Computed values

Zr4Ge2CN (P-3m1, no. 164) was studied in r2SCAN meta-GGA, where its unit cell volume (8 atoms) equals 129.6 Å³.

rock-salt MnO (Fm-3m, no. 225) was studied in r²SCAN+U+rVV10, where its volume of the unit cell (8 atoms) equals 86.80 Å³ and its volume per atom equals 10.85 Å³.

KBaLu(BO3)2 (R3m, no. 160) was studied in r2SCAN meta-GGA, where its unit-cell volume (hexagonal axes) equals 441.5 Å³, its number of formula units Z equals 3 and its volume per atom equals 13.38 Å³.

Within r2SCAN meta-GGA, Nb2SnB3 (Cmmm) is found to have a unit cell volume of 304.6 Å³, a number of atoms in the cell of 24 and a volume per atom of 12.69 Å³.

SrCaAuBi (F-43m, no. 216) was studied in DFT (PBEsol), where its unit cell volume (16 atoms) equals 452.1 Å³.

Within EAM (force field), TiCoAl2 (I4/mmm) (remark: doubtful: it relaxed to a cell whose proportions differ from the given one's by over 8%) is found to have a cell volume V of 127.0 Å³ and a number of atoms in the cell of 8.

RuNiGeSi (Pmn2_1, no. 31) was studied in SevenNet-0 (machine-learned potential), where its volume of the unit cell equals 110.5 Å³, its number of atoms in the cell equals 8 and its volume per atom equals 13.81 Å³.

CaNb2O6 (C2/m, no. 12) was studied in r2SCAN meta-GGA, where its conventional cell volume equals 248.1 Å³ and its number of atoms in the cell equals 18.

Within r²SCANh, rhombohedral BiAlO3 is found to have a cell volume (hexagonal axes, 30 atoms) of 331.8 Å³ and a volume per atom of 11.06 Å³.

Within DFT (PBEsol), Ge3Sn5 (I-42m, no. 121) is found to have a cell volume of 480.9 Å³ and a number of formula units Z of 2.

MgZn2O3 (Cmc2_1, no. 36) was studied in r2SCAN meta-GGA, where its volume of the unit cell (24 atoms) equals 283.4 Å³.

Au2CuVTe4 (P-42m, no. 111) was studied in HISS, where its unit cell volume (8 atoms) equals 236.5 Å³.

Within r²SCAN+rVV10, ScBr2Cl (Immm, no. 71) is found to have a unit cell volume (Z = 2) of 223.8 Å³.

Within DFT (PBEsol), tetragonal WSi2 is found to have a volume of the unit cell of 80.16 Å³ and a number of formula units Z of 2.

Within r²SCAN+D3(BJ), ordered GaSe0.625S0.375 (P3m1, no. 156) is found to have a volume of the conventional unit cell of 373.7 Å³ and a number of atoms in the cell of 16.

Within r2SCAN meta-GGA, Ce3Rh4Si4 (Immm) is found to have a cell volume V of 411.8 Å³ and a number of atoms in the cell of 22.

Within rVV10, Cu2SnBr6 (R-3, no. 148) is found to have a unit-cell volume (hexagonal axes, Z = 3) of 751.0 Å³.

SbNO (Cc, no. 9) was studied in optB86b-vdW, where its cell volume V equals 232.9 Å³ and its number of formula units Z equals 4.

Within r²SCAN+rVV10, Ru3AlSb4 (R-3m, no. 166) is found to have a unit cell volume (hexagonal axes) of 461.5 Å³, a number of formula units Z of 3 and a volume per atom of 19.23 Å³.

Within PET-OMat-S (machine-learned potential), MoSiC2 (P6_3mc, no. 186) is found to have a conventional cell volume (8 atoms) of 93.16 Å³.

Ba2PbTe3 (P-3m1) was studied in PET-OMat-S (machine-learned potential), where its conventional cell volume (6 atoms) equals 248.7 Å³.

Within PBE+D3(BJ)+U, Mg4Se3S (P-43m) is found to have a volume of the unit cell of 198.9 Å³ and a number of formula units Z of 1.

La3In2Ge (P-3m1, no. 164) was studied in r2SCAN meta-GGA, where its cell volume equals 175.3 Å³ and its number of atoms in the cell equals 6.

CaLaLiSSe2 (Cmcm) was studied in r2SCAN meta-GGA, where its unit cell volume equals 595.4 Å³, its number of formula units Z equals 4 and its volume per atom equals 24.81 Å³.

Ra2ZnTeO6 (Fm-3m, no. 225) was studied in DFT-LDA, where its volume of the conventional unit cell (Z = 4) equals 541.0 Å³.

BiSbTe3 (P2_1/m, no. 11) was studied in PBE+D3(BJ), where its volume of the unit cell (Z = 2) equals 328.7 Å³.

Within r²SCAN+rVV10, FrRbCu2Te2 (Cm, no. 8) is found to have a conventional cell volume (12 atoms) of 404.4 Å³ and a volume per atom of 33.70 Å³.

Within MACE-MPA-0 (machine-learned potential), SrMg5 (P6/mmm, no. 191) is found to have a unit cell volume of 167.6 Å³ and a number of atoms in the cell of 6.

chalcostibite-type CuSbSe2 was studied in HSEsol, where its cell volume equals 368.8 Å³ and its number of atoms in the cell equals 16.

Within PET-OMat-S (machine-learned potential), NiAgCu2Al6 (P3m1, no. 156) is found to have a conventional cell volume (Z = 1) of 152.7 Å³ and a volume per atom of 15.27 Å³.

Ga3PAs2 (Imm2, no. 44) was studied in r2SCAN meta-GGA, where its volume of the unit cell (12 atoms) equals 262.5 Å³.

Within r2SCAN meta-GGA, TiTaS6 (P-1) is found to have a unit cell volume (16 atoms) of 312.5 Å³ and a volume per atom of 19.53 Å³.